Computed values

At the r2SCAN meta-GGA level, Sn2Zn9Y3 in #71 shows a real part of the dielectric function at 633 nm of -3.3 and an imaginary part of the relative permittivity at 633 nm of 21.
At the r2SCAN meta-GGA level, Ti2HfSe in #63 shows a real part of the dielectric function at 633 nm of 2.3 and an imaginary part of the relative permittivity at 633 nm of 22.